Simulation summary

## tetragonal Fe₃PtCo₂ (space group P4/mmm, No. 123)
PBE results
unit cell volume (6 atoms): 73.95 Å³

## tetragonal Ba₄LiZn (space group P4/mmm, No. 123)
PBEsol results
unit cell volume: 255.8 Å³
number of atoms in the cell: 6

## cuprite (red copper oxide)
PBEsol results
unit cell volume: 75.29 Å³
number of formula units Z: 2
volume per atom: 12.55 Å³

## Ti3Fe2Pd2As4 (space group Pm)
r2SCAN results
unit cell volume: 176.1 Å³
number of formula units Z: 1
volume per atom: 16.01 Å³

## orthorhombic In₄AsSb₃ (space group Pmm2, No. 25)
r2SCAN results
unit cell volume (8 atoms): 268.0 Å³

## CaAl2Si2-type BaCd₂As₂ (space group P-3m1, No. 164)
PBEsol results
unit cell volume (5 atoms): 133.6 Å³

## orthorhombic In₄GaP₅ (space group Imm2, No. 44)
LDA results
unit cell volume: 475.8 Å³
number of formula units Z: 2
volume per atom: 23.79 Å³

## monoclinic Ba₃Sc₂Bi₄ (space group C2/m, No. 12)
PET-OMat-S (machine-learned potential) results
unit cell volume (18 atoms): 725.1 Å³